DFT results

1. MnFeNi in P3m1: MEAM (force field) volume of the conventional unit cell 35.24 Å³, number of formula units Z 1
2. Sr2GaBiO6 in C2/m: DFT-PBEsol conventional cell volume (20 atoms) 260.1 Å³, volume per atom 13.01 Å³
3. MnFeB in C2/c: DFT (r2SCAN) cell volume 225.6 Å³, number of atoms in the cell 24, volume per atom 9.400 Å³
4. NbNi2In in P4/mmm: SevenNet-0 (machine-learned potential) unit cell volume 61.11 Å³, number of atoms in the cell 4, volume per atom 15.28 Å³
5. In4Ge2O8(OH)F3 in Pc: DFT (r2SCAN) cell volume V (38 atoms) 476.1 Å³
6. AcRhTe in P213: r2SCAN+rVV10 volume of the conventional unit cell (Z = 4) 325.4 Å³
7. AgAuSb in P4/nmm: PET-OMat-S (machine-learned potential) volume of the unit cell 142.6 Å³, number of atoms in the cell 6
8. BaMo6O12 in I4/m: hybrid DFT (HSE06) volume of the unit cell 905.9 Å³, number of atoms in the cell 76, volume per atom 11.92 Å³
9. LaTiNi2 in Amm2: GAM cell volume V 148.4 Å³, number of atoms in the cell 8, volume per atom 18.55 Å³
10. InGaN2 in P3m1: MACE-MPA-0 (machine-learned potential) conventional cell volume 55.32 Å³, number of formula units Z 1
11. A15 V3Pd: PET-OMat-S (machine-learned potential) unit-cell volume 110.9 Å³, number of atoms in the cell 8, volume per atom 13.86 Å³
12. HfZr3Au6In6 in I-42m: PET-MAD-S 1.6 (machine-learned potential) unit cell volume 637.6 Å³, number of formula units Z 2
13. CaTaWO6 in P42nm: r2SCAN+U cell volume V 224.6 Å³, number of atoms in the cell 18
14. LaSb2O4Br in P4/mmm: DFT (LDA) unit cell volume (8 atoms) 131.1 Å³, volume per atom 16.39 Å³
15. DyGeTe3 in P-31m: HSE06+D3(BJ) unit cell volume 309.6 Å³, number of atoms in the cell 10
16. Al2Se2S in Imm2: DFT (r2SCAN) unit cell volume 243.8 Å³, number of atoms in the cell 10, volume per atom 24.38 Å³
17. calcite-type aluminum orthoborate: MACE-MPA-0 (machine-learned potential) unit cell volume (hexagonal axes) 247.5 Å³, number of formula units Z 6, volume per atom 8.250 Å³
18. RhAgNiAl5 in P3m1: DFT (r2SCAN) unit cell volume 120.6 Å³, number of formula units Z 1
19. Ir2SOCl2 in Pm: HSE06+D3 unit cell volume 105.8 Å³, number of formula units Z 1, volume per atom 17.64 Å³
20. Bi4FeSe4 in P-3m1: DFT (r2SCAN) volume of the unit cell (9 atoms) 265.0 Å³
21. Mg2PbGeP4 in I-4: hybrid DFT (HSE06) unit cell volume (16 atoms) 385.5 Å³
22. NiFeAl2S5 in Cm: r2SCAN+rVV10 volume of the unit cell 2442 Å³, number of atoms in the cell 144
23. A15 Mo3Ge in Pm-3n: DFT (r2SCAN) volume of the unit cell (Z = 2) 120.2 Å³
24. HfZr2Pt4Ge4 in Immm: PET-OMat-S (machine-learned potential) cell volume V 384.3 Å³, number of formula units Z 2